Computed values

## In2WO6 in P-31m
DFT-PBEsol results
bulk modulus: 202 GPa

## Nb2CoB2 in #127
DFT-r2SCAN results
bulk modulus: 255 GPa

## scheelite-type strontium molybdate
DFT-r2SCAN results
bulk modulus: 73 GPa
experimental value: bulk modulus = 72.6 GPa (adiabatic, Hill average from single-crystal elastic constants, ultrasonic pulse)

## NbNi3Se4 in #215
DFT-r2SCAN results
bulk modulus: 44 GPa

## HfBi2 in #58
DFT-r2SCAN results
bulk modulus: 76 GPa

## Ag2GaAlO4 in #164
DFT-r2SCAN results
bulk modulus: 167 GPa

## CdAl4O7 in #15
DFT-r2SCAN results
bulk modulus: 140 GPa

## Sc4SiTe3 in Pm-3m
GAM results
bulk modulus: 60 GPa

## Pt4Cu5 in #139
DFT-r2SCAN results
bulk modulus: 210 GPa

## Rb2K2Sr3CaBi4 in #42
DFT-PBEsol results
bulk modulus: 15 GPa

## CaEuPBr in P2/m
MACE-MPA-0 (machine-learned potential) results
bulk modulus: 39 GPa

## Zn2ReAs3O13 in #147
r2SCAN+rVV10 results
bulk modulus: 101 GPa

## ScRuGa in Imma
DFT-r2SCAN results
bulk modulus: 147 GPa

## Na4CuAgAs2 in #12
DFT-r2SCAN results
bulk modulus: 33 GPa

## Al2Sn2Se3S in #42
MACE-MPA-0 (machine-learned potential) results
bulk modulus: 34 GPa

## Nb2Co3Si in P63/mmc
DFT-r2SCAN results
bulk modulus: 210 GPa

## Ti2CoGe2 in #12
DFT-r2SCAN results
bulk modulus: 157 GPa

## TiAgGa in #129
PET-MAD-S 1.6 (machine-learned potential) results
bulk modulus: 100 GPa

## (C3H5ON2)(NO3) in #9
r2SCAN+rVV10 results
bulk modulus: 21 GPa

## Mg3RhPd2 in #164
DFT-r2SCAN results
bulk modulus: 114 GPa

## Ti4PtZn in Cmmm
DFT-HSE06 results
bulk modulus: 150 GPa

## B1 silver chloride
SCAN results
bulk modulus: 53 GPa
experimental value: bulk modulus = 44 GPa

## Ba4Zr4Al14Te in #123
DFT-r2SCAN results
bulk modulus: 50 GPa

## HgZn2SeTe2 in Cm
PET-MAD-S 1.6+D3(BJ) (machine-learned potential) results
bulk modulus: 50 GPa

## WFe2Ni in #123
DFT-PBEsol results
bulk modulus: 238 GPa

## SrAg2SiTe3Se in P1
MACE-MPA-0+D3(BJ) (machine-learned potential) results
bulk modulus: 35 GPa

## potassium hexafluorogermanate in #186
DFT-r2SCAN results
bulk modulus: 29 GPa

## Ba2Mn2Sb2O in #194
r2SCAN+rVV10 results
bulk modulus: 49 GPa

## Pt2Rh2CuAl3 in #25, superlattice, 2/2 stacking
MACE-MPA-0 (machine-learned potential) results
bulk modulus: 193 GPa

## VRu2Zn in #225
MACE-MPA-0 (machine-learned potential) results
bulk modulus: 231 GPa

## ScZrN2 in #166
r2SCAN+rVV10 results
bulk modulus: 241 GPa

## BaNi2Cu in #166
DFT-r2SCAN results
bulk modulus: 73 GPa